Computed values

- Ba₃YB₂₄ (space group P4/mmm): r²SCAN states at the Fermi level 0.048 per eV per atom
- Sr₅Au₂Bi₅ (space group C2/m): r2SCAN+rVV10 states at the Fermi level 0.36 per eV per atom
- CoPt₅Cu₄ (space group P4/mmm): r²SCAN states at the Fermi level 0.65 per eV per atom
- Nb4Ge2C (space group Pbam): r²SCAN states at the Fermi level 0.44 per eV per atom
- Ti₂N₂S (space group P6₃/mmc): r²SCAN states at the Fermi level 0.023 per eV per atom
- Sc₂Ni₃Ga (space group P6₃/mmc): r²SCAN states at the Fermi level 0.63 per eV per atom
- Na₄MnPu₃S₈ (space group R3̄m): r²SCAN states at the Fermi level 0.50 per eV per atom
- CaCu₅Al₇ (space group Imm2): r²SCAN states at the Fermi level 0.24 per eV per atom
- La₆Sn₂Te₃Se (space group C2/m): r2SCAN+rVV10 states at the Fermi level 0.37 per eV per atom
- BaRh₃Cu₂ (space group P6/mmm): r²SCAN states at the Fermi level 0.62 per eV per atom
- SrNiIrGe₂ (space group I4̄m2): r²SCAN states at the Fermi level 0.42 per eV per atom
- Sc₆SbP₂S₃ (space group C2/m): r²SCAN states at the Fermi level 0.37 per eV per atom
- Ag3Zr3S8 (space group R-3m): r²SCAN states at the Fermi level 0.37 per eV per atom
- Eu₂Mg₁₇ (space group P6₃/mmc): r²SCAN states at the Fermi level 0.46 per eV per atom
- TbRh₂B₂C (space group I4/mmm): r²SCAN states at the Fermi level 0.33 per eV per atom
- Cr4TiTe8 (space group P-3m1): r2SCAN+rVV10 states at the Fermi level 0.21 per eV per atom
- SrCa₂LaSe₄ (space group P2/m): r2SCAN+rVV10 states at the Fermi level 0.27 per eV per atom
- LaAgAl6 (space group P4/mmm): r²SCAN states at the Fermi level 0.25 per eV per atom
- Sc₃Cu₆Ga₅ (space group Immm): r²SCAN states at the Fermi level 0.48 per eV per atom
- Fe6GaB2 (space group Immm): r²SCAN states at the Fermi level 0.47 per eV per atom
- La₆Pt₃C (space group P2₁/c): r²SCAN states at the Fermi level 0.85 per eV per atom
- Rh₄PtZn₅ (space group P4/mmm): r²SCAN states at the Fermi level 0.37 per eV per atom
- Y₃Mg₃AgGa₂ (space group P6̄2m): r²SCAN states at the Fermi level 0.40 per eV per atom
- TiNiZn₂ (space group F4̄3m): r²SCAN states at the Fermi level 0.42 per eV per atom